* Pd14AuSn (Amm2, No. 38): r²SCAN net spin moment μS from a spin-orbit calculation 2.57 μB per formula unit
* CaMg4Rh (Pmma, No. 51): r²SCAN width of the hyperbolic frequency range 0.00 eV, mean ε2 over 800–2500 nm (interband only, no Drude term) 42
* Ba5SrO6 (C2/m, No. 12): r²SCAN calculated band gap 2.52 eV
* Ti3Fe4Sn (P4/mmm, No. 123), at the lattice parameters of Ti3Fe4Ga: mBEEF calculated band gap 0.00 eV
* CoCuSb2 (P-3m1), (10-10) surface: the study of adsorption in BEEF-vdW (on RPBE's structures) BEEF-vdW error estimate for E_ads(H) 0.10 eV, BEEF-vdW error estimate for E_ads(O) 0.23 eV, BEEF-vdW error estimate for the adsorption energy of hydrogen relative to that of oxygen 0.19 eV
* HfSnTe3 (Pnma, No. 62), 119Sn Mössbauer spectroscopy: r2SCAN+rVV10 Sn Mössbauer isomer shift with respect to CaSnO3 or SnO2 3.28 mm/s, Sn quadrupole splitting 0.68 mm/s, principal EFG component Vzz at the Sn site -7.75 ×10²¹ V/m², electric field gradient asymmetry η at the tin nucleus 0.63
* Nb2Ir2GaSb (I-42d, No. 122), T/K = 600: r²SCAN lattice component of thermal conductivity (κl) 9.0 W/(m K), phonon thermal conductivity of the isotopically pure crystal 9.0 W/(m K), phonon thermal conductivity κph in grains of size 100 nm 5.8 W/(m K), lattice component of thermal diffusivity 4.2 mm²/s, ρc_v 2.15 MJ/(m³ K), anharmonic phonon linewidth as a percentage of phonon frequency (weighted by heat capacity) 0.68
* Li2CrO4·2H2O (P212121, No. 19): r²SCAN electron band mass 11.00 m0
* MgIr2Al (Fm-3m, No. 225): r²SCAN density 13.02 g cm⁻³, energy above the lowest-energy combination of other phases 6 meV/atom, cohesion energy 5.65 eV per atom, electronic density of states at the Fermi level N(EF) 0.23 per eV per atom
* ZrV3C4 (Pmm2, No. 25): GGA-PBEsol softest optical mode frequency at q = 0 (negative if unstable) 113.8 1/cm
* Hg6S5Se (P31m, No. 157): r²SCAN (remark: doubtful) formation energy -0.20 eV per atom
* Ti6MoCu (Pmmm): r2SCAN+SOC density of states within about 0.4 eV of the Fermi energy 1.276 states/eV per atom, relative energy E_rel (reference: I4/mmm ordering) 3.471 meV/atom